Simulation summary

PET-MAD-S 1.6 (machine-learned potential) predicts that In2CH2 in P-3m1 has a unit cell volume of 87.26 Å³ and a number of atoms in the cell of 5.
SevenNet-l3i5 (machine-learned potential) gives CoMgO<sub>2</sub> in R-3m a unit cell volume (hexagonal axes, 12 atoms) of 116.1 Å³.
revPBE predicts that MoHfO<sub>5</sub> in I4mm has a unit cell volume (14 atoms) of 276.7 Å³.
MACE-MPA-0 (machine-learned potential) gives SnLa<sub>2</sub>CaO<sub>6</sub> in R-3 a unit cell volume (hexagonal axes, Z = 3) of 448.0 Å³.
r2SCAN gives Cd<sub>2</sub>Co<sub>5</sub>Fe in I4/mmm a unit cell volume of 210.7 Å³, a number of atoms in the cell of 16 and a volume per atom of 13.17 Å³.
LDA gives LaPd2As2 in I4/mmm a unit cell volume of 185.5 Å³ and a number of atoms in the cell of 10.
PBE predicts that BAl<sub>2</sub>N<sub>3</sub> in P6<sub>3</sub>mc has a unit cell volume of 109.5 Å³ and a number of atoms in the cell of 12.
r2SCAN predicts that ErSeF in Pnma has a unit cell volume of 740.5 Å³ and a number of formula units Z of 12.
PET-OMat-S (machine-learned potential) gives LiSrAs in P4/nmm a unit cell volume (Z = 2) of 141.8 Å³.
PBE0+SOC predicts that NbTaLu<sub>4</sub>K<sub>2</sub>O<sub>12</sub> in Cm has a unit cell volume (40 atoms) of 540.9 Å³ and a volume per atom of 13.52 Å³.
MACE-MPA-0 (machine-learned potential) predicts that BaGaSnH in P3m1 has a unit cell volume of 97.30 Å³ and a number of formula units Z of 1.
N12 gives AlGaInN<sub>3</sub> in P3m1 a unit cell volume (Z = 1) of 73.06 Å³.
r2SCAN gives SrNi2Zn2 in Fddd a unit cell volume of 721.6 Å³ and a number of formula units Z of 8.
PET-OMAD-S (machine-learned potential) gives Al<sub>3</sub>GaPAs<sub>3</sub> in P3m1 a unit cell volume of 177.7 Å³ and a number of formula units Z of 1.
r2SCAN+rVV10 gives SrTi(PO$_{4}$)$_{2}$ in No. 15 a unit cell volume (Z = 4) of 612.0 Å³.
GAM gives Sr<sub>2</sub>BaS<sub>3</sub> in C2/c a unit cell volume (24 atoms) of 725.3 Å³ and a volume per atom of 30.22 Å³.
PET-OMAD-S (machine-learned potential) predicts that niobium arsenide in I4<sub>1</sub>md has a unit cell volume (Z = 4) of 137.7 Å³.
PET-MAD-S 1.6 (machine-learned potential) gives BiSn<sub>4</sub>In<sub>10</sub> in I4/m a unit cell volume of 934.5 Å³, a number of formula units Z of 2 and a volume per atom of 31.15 Å³.
PET-OMAD-S (machine-learned potential) gives Nb<sub>5</sub>Si in Cmmm a unit cell volume of 201.0 Å³ and a number of formula units Z of 2.
r2SCAN gives olivine-type lithium magnesium phosphate a unit cell volume of 278.9 Å³, a number of atoms in the cell of 28 and a volume per atom of 9.960 Å³.
r2SCAN+rVV10 predicts that TaScO<sub>3</sub>S in Pmmm has a unit cell volume of 83.52 Å³ and a number of atoms in the cell of 6.
PET-OMat-S (machine-learned potential) gives GaAl<sub>3</sub>Fe<sub>12</sub> in Imm2 a unit cell volume of 388.3 Å³ and a number of formula units Z of 2.
r2SCAN+rVV10 predicts that Na<sub>2</sub>PoTe in Cmcm has a unit cell volume of 536.0 Å³ and a number of formula units Z of 4.
PBEsol gives iron monoaluminide in Pnma a unit cell volume of 99.01 Å³ and a number of formula units Z of 4.
PBEsol gives ZrHf<sub>3</sub>C<sub>4</sub> in Pm-3m a unit cell volume (8 atoms) of 98.70 Å³.
r2SCAN+SOC gives GaAgSiSe<sub>4</sub> in I-4 a unit cell volume (14 atoms) of 347.5 Å³.
r2SCAN predicts that NiFeP in I-4m2 has a unit cell volume (Z = 2) of 72.54 Å³.
LDA predicts that CsGeBr<sub>2</sub>Cl in Cm (remark: doubtful) has a unit cell volume (10 atoms) of 303.1 Å³ and a volume per atom of 30.31 Å³.
r2SCAN gives Hg<sub>3</sub>ZnTe<sub>4</sub> in P-43m a unit cell volume of 269.0 Å³ and a number of atoms in the cell of 8.
HSE06 gives GaSbAl<sub>4</sub>N<sub>2</sub>P<sub>4</sub> in Cm a unit cell volume of 429.6 Å³ and a number of atoms in the cell of 24.
PBE predicts that zinc-blende GaN in F-43m has a unit cell volume of 94.14 Å³ and a number of atoms in the cell of 8.
HSE06 predicts that Sn<sub>3</sub>Ge<sub>2</sub>Si<sub>7</sub> in Cm has a unit cell volume (24 atoms) of 568.8 Å³.